When B2 IrAl (space group Pm-3m) (-0.75% uniaxial strain along [001]) is calculated with PET-OMat-S (machine-learned potential) (remark: without LO-TO splitting), the highest optical phonon frequency at Γ is 281 cm^-1.

When Ba2Bi2O7 (space group Imma) is calculated with r2SCAN meta-GGA (remark: without LO-TO splitting), the highest optical phonon frequency at Γ is 635 cm^-1.

When Cr2Ir (space group Cmcm) (+3.38% [100]/[010] shear strain) is calculated with r2SCAN meta-GGA (remark: without LO-TO splitting), the highest optical phonon frequency at Γ is 283 cm^-1.

We ran HSE06 hybrid DFT on Mg2Nb2S7 (space group C2/m) (remark: without LO-TO splitting) and found that its highest optical phonon frequency at Γ is 453 cm^-1.